Calculations on NiTa (Cmcm) with DFT-r2SCAN yield a cell volume V (Z = 4) of 114.2 Å³.